When a SrMnO3(100)/triclinic HfZrO4(001) [baddeleyite (001)] stack is calculated with r²SCAN+rVV10 with HSE06 band edges, the VBM of the film relative to the substrate is 1.74 eV and the CBM of the film relative to the substrate is -1.68 eV.
When LiCdAlTe3 in Cm is calculated with PBEsol, the V/N is 31 Å^3/atom.
We ran r²SCAN+rVV10 on 1L-Mo0.25W0.75S2/1L-SiH and found that its interfacial binding energy (Eb) is 9.95 meV Å⁻², its interfacial distance is 2.687 Å and its potential step due to the interface dipole is 0.022 eV.
We ran r2SCAN on Sc5AgZn4 in P4/mmm and found that its Sc 3d projected DOS at the Fermi level (states/eV per Sc atom) is 1.12, its Ag 4d projected DOS at the Fermi level (states/eV per Ag atom) is 0.058 and its Zn 3d projected DOS at the Fermi level (states/eV per Zn atom) is 0.020.
When the TiSe2–MoSi2N4 monolayer interface is calculated with r²SCAN+rVV10 with HSE06 band edges (remark: this method failed a lab check: a barrier's change between two contacts, against spectra), the n-SBH is 1.795 eV and the p-SBH is 0.582 eV.
When the (100) surface of Ag8As in I4/mmm (17.3 Å film) is calculated with PBEsol, the density of states within about 0.2 eV of the Fermi energy is 0.311 states/eV per atom.
When La21Fe8C12Bi7 in Fm-3m is calculated with r2SCAN (remark: With all its spins parallel, the crystal lies 53 meV per spin above this order in r2SCAN, which is far less than in the model. So its spins don't follow the model, and none of these values can be relied on), the θCW is -604 K.
When AcOAt in P4/nmm is calculated with r²SCAN+rVV10, the At 6p orbital occupancy per atom is 5.2 and the occupied At 6p band center relative to the valence band maximum is -1.21 eV.
We ran HSE06 + SOC on conduction electrons in zinc germanium nitride in P21/c and found that its absolute Seebeck coefficient S(T = 300 K) at doping level N = 1e+18 cm⁻³ is -304 μV/K, its absolute Seebeck coefficient S(T = 300 K) at doping level N = 1e+19 cm⁻³ is -129 μV/K and its absolute Seebeck coefficient S(T = 300 K) at doping level N = 1e+20 cm⁻³ is -34 μV/K.
We ran r²SCAN+rVV10 shifted to the HSE06 gap on Fr2LiBiI6 in Fm-3m and found that its static refractive index n(0) is 2.20, its high-frequency dielectric constant is 4.86, its refractive index n (λ = 589 nm) is 2.38, its Abbe number Vd is 7.8, its direct absorption onset at α = 1 μm⁻¹ is 3.11 eV and its computed absorption onset relative to the band gap is 0.32 eV.
When Cl in an interstitial position in non-crystalline In2O3 is calculated with HSE06 (remark: this method missed its lab check; a learned potential made the glass; often inside a band), the σ[ε_vert(0→-1) − E_VBM] over sites is 0.24 eV.
When the S vacancy in WMoS4 in Cmm2 (crystallographic site 4e at (0, 0.12, 0.33), synthesis conditions most favoring the defect) is calculated with r²SCAN+rVV10 with HSE06 band edges, the defect formation energy at the valence band maximum (q = 0) is 1.64 eV, the defect formation energy at the valence band maximum (q = -1) is 2.54 eV and the defect formation energy at the valence band maximum (q = -2) is 4.18 eV.